DFT results

CrPt2 (space group I4/mmm) was studied in PBEsol, where its unit cell volume equals 83.76 Å³ and its number of atoms in the cell equals 6. tetragonal UAsSe (space group No. 129) was studied in r2SCAN, where its cell volume V (Z = 2) equals 138.9 Å³. Within GFN1-xTB (tight binding), orthorhombic SnSi$_2$ (tin silicide) (space group No. 44) is found to have a cell volume V of 300.1 Å³ and a number of atoms in the cell of 12. hexagonal La$_5$Ge$_3$ (lanthanum germanide) (space group No. 193) was studied in RPBE, where its cell volume V (Z = 2) equals 505.3 Å³. Within PBEsol, rhombohedral ZrVCSi (space group No. 160) is found to have a volume of the unit cell (hexagonal axes) of 162.1 Å³, a number of formula units Z of 3 and a volume per atom of 13.51 Å³. Within r2SCAN, orthorhombic ordered PtGe$_{0.5}$Si$_{0.5}$ (space group No. 26) is found to have a unit-cell volume (8 atoms) of 126.2 Å³. Within PBE, rhombohedral ZrNb$_4$C$_2$N$_3$ (space group No. 160) is found to have a volume of the conventional unit cell (hexagonal axes) of 342.6 Å³, a number of formula units Z of 3 and a volume per atom of 11.42 Å³. trigonal BiGeTe$_3$ (space group No. 162) was studied in rVV10, where its unit-cell volume equals 351.2 Å³ and its number of formula units Z equals 2.